## YKF2I2 in R3m, 2D form, 2 layers
DFT-LDA results
cleavage energy: 0.64 J m-2

## CaAsTe3 in R-3, sheet, 1 layer
r2SCAN+D4 results
cleavage energy: 0.19 J m-2

## PtSnS2SeTe in Pm, 2D form, 1 layer
PBE+D3(BJ) results
cleavage energy: 0.46 J m-2

## GaInSeTe in R3m, 2D form, 2 layers
MACE-MPA-0+D3(BJ) (machine-learned potential) results
cleavage energy: 0.40 J m-2

## hafnium tin selenide (HfSnSe4) in P2/m, 2D form, 3 layers
r2SCAN+D3(BJ) results
cleavage energy: 0.31 J m-2

## orthorhombic SnSe in Pnma, 2D form, 4 layers
rev-vdW-DF2 results
remark: doubtful
cleavage energy: 0.46 J m-2

## magnesium aluminum hydride (MgAl2H8) in P-3m1, 2D form, 3 layers
PET-MAD-S 1.6+D3(BJ) (machine-learned potential) results
cleavage energy: 0.43 J m-2

## 2H-TaS2, 2D form, 2 layers
vdW-DF-C09 results
cleavage energy: 0.54 J m-2

## niobium tungsten sulfide (NbWS4) in C2/m, 2D form, 1 layer
PBE+D3(BJ) results
cleavage energy: 0.57 J m-2

## BiSb3Se3Te3 in Pm, 2D form, 1 layer
PBE+D3(BJ) results
cleavage energy: 0.43 J m-2

## Nb5S8 in C2/m, sheet, 1 layer
PBE+D3(BJ) results
cleavage energy: 0.65 J m-2

## WSSe in R3m, 2D form, 2 layers
PET-MAD-S 1.6+D3(BJ) (machine-learned potential) results
cleavage energy: 0.52 J m-2

## Al2TeSe in R3m, 2D form, 1 layer
PBE+D3(BJ) results
cleavage energy: 0.28 J m-2

## TiSTe in P3m1, 2D form, 2 layers
rVV10 results
cleavage energy: 0.43 J m-2

## Sb4S3Te3 in Cm, 2D form, 2 layers
PBE+D3(BJ) results
cleavage energy: 0.50 J m-2

## Mo2S3Se in P21/m, sheet, 2 layers
PET-MAD-S 1.6+D3(BJ) (machine-learned potential) results
cleavage energy: 0.48 J m-2